DFT results

r2SCAN meta-GGA gives LiCePd2As2 in P-3m1 an elongation of the Wulff shape of 1, a flatness of the equilibrium crystal habit of 1.45, a Wulff area fraction of the main facet family of 54 %, a ⟨γ⟩_Wulff of 0.81 J m⁻², a formation energy at a particle size of 5 nm of -0.860 eV per atom and a Wulff shape sphericity Ψ of 0.88.

r2SCAN meta-GGA gives Ti29N30 in P-1 an elongation of the Wulff shape of 1, a flatness of the equilibrium crystal habit of 1, a Wulff area fraction of the main facet family of 33 %, a ⟨γ⟩_Wulff of 1.49 J m⁻², a formation energy at a particle size of 5 nm of -1.792 eV per atom and a Wulff shape sphericity Ψ of 0.81.